DFT results

GGA-PBEsol gives Cs2KMoBr6 (Fm-3m) a unit cell volume (Z = 4) of 1431 Å³.
r²SCAN predicts that Ag3AmF7 (Cm, No. 8) has a unit-cell volume (22 atoms) of 354.9 Å³.
MACE-MPA-0 (machine-learned potential) gives Ta2Se5 (Cmmm, No. 65) a cell volume V of 394.1 Å³ and a number of formula units Z of 2.
HSE gives TlAuI2 (C2/m, No. 12) a cell volume V of 1154 Å³ and a number of formula units Z of 6.
LDA predicts that Ta2V (I4/mmm, No. 139) has a volume of the unit cell (6 atoms) of 94.07 Å³.
r²SCAN predicts that In3Ga2As2Bi3 (R3m, No. 160) has a volume of the conventional unit cell (hexagonal axes, 30 atoms) of 954.5 Å³.
GGA-PBEsol predicts that TaMoCo5Pt (P1) has a volume of the unit cell of 289.0 Å³ and a number of atoms in the cell of 24.
GGA-PBE predicts that KVSb4 (Pnma, No. 62) has a unit cell volume (Z = 4) of 727.7 Å³.
r²SCAN gives AuCu3-type YSn3 (Pm-3m, No. 221) a unit cell volume of 103.5 Å³ and a number of formula units Z of 1.
HSE06+D3 gives Zr2Ag (I4/mmm, No. 139) a cell volume V of 121.3 Å³ and a number of atoms in the cell of 6.
GGA-PBEsol gives MnFeCo2Pb2 (Pmc21, No. 26) a unit cell volume (Z = 2) of 182.2 Å³.
GGA-PBEsol predicts that Be2Si2SbAs3 (C2) has a volume of the conventional unit cell (16 atoms) of 321.6 Å³.